First-principles data

1. zirconium chromium phosphide (ZrCrP) (space group Pnma): LDA total spin moment 0.00 μB/formula unit
2. strontium chromium niobium oxide (Sr₂CrNbO₆) (space group I4/m): r2SCAN total spin moment 0.00 μB/formula unit
3. ZrTeSe₂ (space group P2₁/m): r2SCAN+rVV10 total spin moment 0.00 μB/formula unit
4. intermetallic Cu₅Co₃Ni₆ (space group Cm): r2SCAN (remark: another spin order may be lower) total spin moment 9.26 μB/formula unit
5. iron germanide (Fe₂Ge) (space group Pnma): r2SCAN total spin moment 4.95 μB/formula unit
6. barium titanium manganese oxide (Ba₆Ti₅MnO₁₈) (space group P3m1): PBE+U (remark: another spin order may be lower) total spin moment 3.0 μB/formula unit
7. rubidium lithium cobalt hydride (RbLiCoH₅) (space group Pmmm): r2SCAN total spin moment 0.00 μB/formula unit
8. strontium cobalt oxide (SrCo₂O₃) (space group Cmmm): LDA (remark: another spin order may be lower) total spin moment 3.35 μB/formula unit
9. actinium titanium germanide (AcTiGe₃) (space group P6₃/mmc): r2SCAN total spin moment 0.00 μB/formula unit
10. thortveitite-type manganese pyroarsenate: r2SCAN+rVV10 (remark: not the ground state) total spin moment 10.00 μB/formula unit
11. Cu₂SeCl (space group I4̄2d): r2SCAN total spin moment 0.00 μB/formula unit
12. Sn₁₅Zn₁₆TeO₄₈ (space group P1): r2SCANh total spin moment 0.00 μB/formula unit
13. Ti2VSn (space group P42/mmc): PBEsol total spin moment 0.00 μB/formula unit
14. titanium diberyllide (TiBe₂) (space group P6/mmm): r2SCAN total spin moment 0.00 μB/formula unit
15. Na₂IrO₆H₆ (space group P1̄): r2SCAN+rVV10 total spin moment 0.00 μB/formula unit
16. zinc molybdenum nitride (ZnMoN₂) (space group P6₃/mmc): r2SCAN total spin moment 0.00 μB/formula unit
17. InSi₂AsSe₆ (space group P3̄1c): r2SCAN+rVV10 total spin moment 0.00 μB/formula unit
18. intermetallic HfNb₂Al (space group P4₂/mmc): r2SCAN total spin moment 0.00 μB/formula unit
19. KAg7Rh8S16 (space group Cm): r2SCAN total spin moment 0.00 μB/formula unit
20. titanium oxide (Ti₄O) (space group Pmmm): r2SCAN total spin moment 0.00 μB/formula unit
21. antiperovskite InSc₃B: r2SCAN total spin moment 0.00 μB/formula unit
22. indium tin sulfide (InSn₂S₄) (space group P2₁/m): r2SCAN+rVV10 total spin moment 0.00 μB/formula unit
23. intermetallic Zr₂Co₃Pd₃ (space group P6₃/mmc): PBE (remark: another spin order may be lower) total spin moment 2.51 μB/formula unit
24. barium iron oxide (Ba₃FeO₅) (space group I4/mcm): PBE total spin moment 0.00 μB/formula unit